formula & symmetry & theory & unit cell volume [Å³] & number of atoms in the cell \\
\hline
Cu4AuPO4 & P-1 & r2SCAN+rVV10 & 936.8 & 80 \\